At the HSE06 level, Ca2AuIn in P4/mmm (remark: doubtful: it relaxed to a cell whose proportions differ from the given one's by over 8%) shows a unit cell volume of 106.2 Å³ and a number of atoms in the cell of 4.

At the PET-OMat-S (machine-learned potential) level, YZn3Al2 in P6/mmm shows a cell volume of 107.1 Å³ and a number of formula units Z of 1.

According to r²SCAN, Ni2AuCu in Cmmm has a volume of the conventional unit cell of 101.3 Å³, a number of formula units Z of 2 and a volume per atom of 12.67 Å³.

At the mBEEF level, RbCd4P2As in R-3m shows a cell volume V (hexagonal axes) of 632.2 Å³ and a number of formula units Z of 3.

According to r2SCAN+D3(BJ), Y5InN6 in P2/m has a unit cell volume (Z = 1) of 170.3 Å³.

At the r²SCAN level, Cd3Zn3S2Te4 in Pm shows a unit cell volume (Z = 1) of 340.7 Å³.

At the LDA level, Mg4LaZn3 in P4/mmm shows a volume of the unit cell of 168.9 Å³ and a number of formula units Z of 1.

At the r²SCAN level, Ac4SeS3Cl4 in P-43m shows a cell volume (12 atoms) of 358.4 Å³.

According to HSE06, Cs2SrTe2O8 in R-3m has a volume of the unit cell (hexagonal axes) of 778.2 Å³ and a number of atoms in the cell of 39.

At the PBEsol level, Sc5YO9 in P31m shows a unit cell volume of 168.3 Å³ and a number of formula units Z of 1.

According to sX-LDA, OsO4 in I-42m has a conventional cell volume (Z = 2) of 144.9 Å³ and a volume per atom of 14.49 Å³.

At the PET-OMat-S (machine-learned potential) level, Ba2Ag2CTe in P-6m2 shows a volume of the unit cell (6 atoms) of 169.7 Å³ and a volume per atom of 28.29 Å³.

At the PBEsol level, Co2RhNi3Zn6 in Immm shows a cell volume of 280.6 Å³ and a number of formula units Z of 2.

At the rev-vdW-DF2 level, CuSe2 in P63/mmc shows a cell volume (Z = 2) of 128.3 Å³ and a volume per atom of 21.38 Å³.

According to r²SCAN, MgCd5Se6 in P3m1 has a cell volume V of 341.3 Å³, a number of atoms in the cell of 12 and a volume per atom of 28.44 Å³.

At the PET-OMat-S (machine-learned potential) level, Zr4CuGa in I422 shows a conventional cell volume (Z = 2) of 237.6 Å³ and a volume per atom of 19.80 Å³.

At the PBE level, Na6CO in P-6m2 shows a volume of the unit cell (Z = 1) of 147.7 Å³.

According to HSE06, Na2Ni3Se4 in Fmmm has a unit cell volume of 745.8 Å³ and a number of atoms in the cell of 36.

At the PBEsol level, Hf3MoN4 in Cmmm shows a conventional cell volume (Z = 2) of 176.6 Å³.

At the r²SCAN level, Na3Be2ZnP3 in Cmcm shows a unit cell volume (Z = 4) of 645.5 Å³ and a volume per atom of 17.93 Å³.

At the r²SCAN level, LaMn2Si2 in I4/mmm shows a cell volume (Z = 2) of 184.9 Å³.

According to r²SCAN, ordered Hf2Fe2CuRhAl0.5In1.5 in Fmm2 (remark: not the ground state) has a conventional cell volume (64 atoms) of 1009 Å³.

At the PET-OMat-S (machine-learned potential) level, Ta2Ir5Co in Amm2 shows a cell volume of 235.4 Å³ and a number of formula units Z of 2.

At the PBEsol level, face-centered cubic Ti shows a cell volume of 66.36 Å³, a number of atoms in the cell of 4 and a volume per atom of 16.59 Å³.